Computed values

Crystal, Symmetry, System, Theory, Remark, Result
Be3ErP3, R-3, -, r2SCAN, 4f levels left out, hull distance 0.0 meV atom⁻¹; density ρ 4.26 g cm⁻³
fcc Ag (110)/rhombohedral LaSb5O12 (10-14) stack, -, -, r²SCAN+rVV10, -, shortest distance across the interface 2.27 Å; interface dipole potential -0.888 eV
I-Cu2WS4, I-42m, Nd on Cu's site, DD-RSH-CAM, further charges may be stable; 4f levels left out, (+2/+1) thermodynamic transition level above the valence band edge 1.31 eV; (+2/+1) thermodynamic transition level below the conduction band edge 1.50 eV; (+1/0) thermodynamic transition level above the valence band edge 2.24 eV; (+1/0) thermodynamic transition level below the conduction band edge 0.57 eV
FeCuSe2, P-42m, -, RPBE, -, spin moment per Fe atom 2.97 μB